Calculated properties

Compound & Space group & Functional & Remark & Result \\
\hline
Ca$_{2}$AgGa$_{3}$ intermetallic & Cm, No. 8 & r²SCAN & - & conventional cell volume (Z = 2) 257.2 Å³ \\
CAuClSe & Cmcm, No. 63 & SevenNet-0+D3(BJ) (machine-learned potential) & doubtful: it relaxed to a cell whose proportions differ from the given one's by over 8% & conventional cell volume (Z = 4) 508.9 Å³ \\